Crystal; Symmetry; Functional; Result
Yb2TlPb2; Cmmm; PBEsol, quasi-harmonic to first order; "direction-averaged linear CTE at 300 K from PBEsol 22.5 10⁻⁶/K; PBEsol Grüneisen parameter γ at 300 K 1.91; thermal pressure coefficient αK_T at 300 K (PBEsol) 2.96 MPa/K"
tetragonal Mg2Rh; I4/mmm, #139; PBEsol, quasi-harmonic to first order; "direction-averaged linear CTE at 300 K from PBEsol 11.8 10⁻⁶/K; DFT-PBEsol average linear TEC in the range 300–1000 K 12.9 10⁻⁶/K; PBEsol Grüneisen parameter γ at 300 K 0.89; thermal pressure coefficient αK_T at 300 K (PBEsol) 2.00 MPa/K"
cubic perovskite SrPdH3; -; PBEsol, quasi-harmonic to first order; "direction-averaged linear CTE at 300 K from PBEsol 14.5 10⁻⁶/K; DFT-PBEsol average linear TEC in the range 300–1000 K 20.4 10⁻⁶/K; PBEsol Grüneisen parameter γ at 300 K 1.62"
tetragonal SmB2C2; P4/mbm, #127; PBEsol, quasi-harmonic to first order; "direction-averaged linear CTE at 300 K from PBEsol 5.9 10⁻⁶/K; DFT-PBEsol average linear TEC in the range 300–1000 K 7.3 10⁻⁶/K; PBEsol Grüneisen parameter γ at 300 K 1.22"
hexagonal NaEr2Hg6; P6/mmm, #191; PBEsol, quasi-harmonic to first order; "direction-averaged linear CTE at 300 K from PBEsol 26.7 10⁻⁶/K; PBEsol Grüneisen parameter γ at 300 K 2.51; thermal pressure coefficient αK_T at 300 K (PBEsol) 4.61 MPa/K"
hexagonal zirconium monophosphide; -; PBEsol, quasi-harmonic to first order; "direction-averaged linear CTE at 300 K from PBEsol 7.0 10⁻⁶/K; DFT-PBEsol average linear TEC in the range 300–1000 K 7.8 10⁻⁶/K; PBEsol Grüneisen parameter γ at 300 K 1.50"
CrB-type HfAl; Cmcm; PBEsol, quasi-harmonic to first order; "direction-averaged linear CTE at 300 K from PBEsol 8.4 10⁻⁶/K; DFT-PBEsol average linear TEC in the range 300–1000 K 9.0 10⁻⁶/K; PBEsol Grüneisen parameter γ at 300 K 1.47; thermal pressure coefficient αK_T at 300 K (PBEsol) 3.05 MPa/K"
filled skutterudite BaOs4Sb12; -; PBEsol, quasi-harmonic to first order; "direction-averaged linear CTE at 300 K from PBEsol 8.0 10⁻⁶/K; DFT-PBEsol average linear TEC in the range 300–1000 K 8.3 10⁻⁶/K; PBEsol Grüneisen parameter γ at 300 K 1.51; thermal pressure coefficient αK_T at 300 K (PBEsol) 2.55 MPa/K"